Task: estimate the PET-OMat-S (machine-learned potential) result for Ti4Si2CN (P-3m1).
Answer: lowest zone-centre optic mode frequency (negative when imaginary) 118.3 cm^-1

Q: What does r²SCAN give for Li2WO6Te (P21/c)?
A: The convex hull distance ΔE_hull is 0.0 meV/atom, the cohesive energy is 5.06 eV per atom, the theoretical density is 5.73 g/cm3 and the spin-orbit-corrected formation energy per atom is -2.002 eV per atom.
Experimentally, it has a density of 5.729 g/cm³ (calculated from unit cell).